Task: estimate the r²SCAN+D3(BJ)-ATM result for Ga2Se2S (space group Cm).
Answer: conventional cell volume (Z = 4) 447.0 Å³

Q: What does SCAN give for La2Cu2I (space group P-6m2)?
A: The conventional cell volume is 136.5 Å³, the number of formula units Z is 1 and the volume per atom is 27.29 Å³.

Task: estimate the LAK result for SrIn2As2 (space group P63/mmc).
Answer: conventional cell volume 300.2 Å³ and number of atoms in the cell 10

Q: What does rev-vdW-DF2 give for InBSb2 (space group Pmma)?
A: The conventional cell volume is 212.2 Å³ and the number of atoms in the cell is 8.

Task: estimate the r2SCAN meta-GGA result for NaW2O6 (space group P4/mmm).
Answer: conventional cell volume (9 atoms) 112.7 Å³

Task: estimate the AM05 result for zircon-type LuVO4.
Answer: conventional cell volume (24 atoms) 306.4 Å³ and volume per atom 12.77 Å³

Q: What does r2SCAN meta-GGA give for Ca2Zr3Ge4 (space group P41212)?
A: The conventional cell volume is 774.4 Å³ and the number of formula units Z is 4.

Q: What does DFT (PBEsol) give for MnPd5Ni6 (space group Pmm2)?
A: The conventional cell volume (12 atoms) is 150.0 Å³.

Q: What does r2SCAN meta-GGA give for NbMnIrAl (space group F-43m)?
A: The conventional cell volume (Z = 4) is 225.5 Å³ and the volume per atom is 14.10 Å³.

Task: estimate the DFT (PBEsol) result for Sc5MgIn3 (space group P63/mcm).
Answer: conventional cell volume (18 atoms) 397.1 Å³ and volume per atom 22.06 Å³

Q: What does r2SCAN meta-GGA give for TbTh2Al6 (space group P6/mmm)?
A: The conventional cell volume is 201.9 Å³ and the number of formula units Z is 1.

Task: estimate the PET-OMat-S+D3(BJ) (machine-learned potential) result for Cs2PbZnBr6 (space group I4/m).
Answer: conventional cell volume 696.0 Å³ and number of atoms in the cell 20

Task: estimate the PBE+U result for CsBe3FeF9 (space group P1).
Answer: conventional cell volume 418.6 Å³ and number of formula units Z 2

Task: estimate the r2SCAN meta-GGA result for AlGa3P2Sb2 (space group Pm).
Answer: conventional cell volume 194.8 Å³, number of formula units Z 1 and volume per atom 24.35 Å³

Task: estimate the MACE-MPA-0 (machine-learned potential) result for CsCl-type RhAl.
Answer: conventional cell volume 27.03 Å³, number of atoms in the cell 2 and volume per atom 13.51 Å³

Task: estimate the r2SCAN meta-GGA result for LiCa4Ag3 (space group Pmm2).
Answer: conventional cell volume 221.3 Å³ and number of atoms in the cell 8

Task: estimate the r2SCAN meta-GGA result for ZnCdGeSiO6 (space group R3).
Answer: conventional cell volume (hexagonal axes, 30 atoms) 306.3 Å³ and volume per atom 10.21 Å³

Task: estimate the r²SCAN+rVV10 result for SrMn2OTe2 (space group Pmmn).
Answer: conventional cell volume (12 atoms) 305.4 Å³

Q: What does r2SCAN meta-GGA give for VAl14 (space group P42/mnm)?
A: The conventional cell volume is 475.5 Å³, the number of atoms in the cell is 30 and the volume per atom is 15.85 Å³.

Q: What does r2SCAN meta-GGA give for MnIn4As5 (space group I-4)?
A: The conventional cell volume is 548.2 Å³ and the number of formula units Z is 2.

Task: estimate the r²SCAN+rVV10 result for YCBr (space group C2/m).
Answer: conventional cell volume (Z = 4) 257.2 Å³

Q: What does PET-OMAD-S (machine-learned potential) give for Al2W3 (space group R-3m)?
A: The conventional cell volume (hexagonal axes, Z = 3) is 227.8 Å³.

Q: What does WC give for LiCu3TiTe4 (space group P-43m)?
A: The conventional cell volume (Z = 1) is 218.1 Å³.

Q: What does r2SCAN meta-GGA give for Li2Pb2Se3 (space group C2/m)?
A: The conventional cell volume is 363.5 Å³, the number of formula units Z is 2 and the volume per atom is 25.97 Å³.

Q: What does r2SCAN meta-GGA give for Mg2NbRh4In (space group P4/mmm)?
A: The conventional cell volume (Z = 1) is 123.2 Å³.

Task: estimate the r²SCAN+rVV10 result for PdNi2B (space group Cmcm).
Answer: conventional cell volume (Z = 4) 162.6 Å³

Q: What does GAM give for RbNaZn2Sb2 (space group P-3m1)?
A: The conventional cell volume is 195.9 Å³ and the number of atoms in the cell is 6.

Task: estimate the r2SCAN meta-GGA result for Pd4Se (space group P-421c).
Answer: conventional cell volume (10 atoms) 158.2 Å³

Q: What does PET-OMat-S (machine-learned potential) give for Ti3PbB (space group Pm-3m)?
A: The conventional cell volume (Z = 1) is 82.44 Å³.

Task: estimate the r2SCAN meta-GGA result for CaSc3Pd8 (space group R3m).
Answer: conventional cell volume (hexagonal axes, Z = 3) 632.5 Å³

Task: estimate the PET-OMat-S (machine-learned potential) result for Y2Cu2In (space group P4/mbm).
Answer: conventional cell volume (Z = 2) 212.4 Å³

Task: estimate the DFT (PBE) result for Fe2PtPd9 (space group P4/mmm).
Answer: conventional cell volume 179.3 Å³ and number of atoms in the cell 12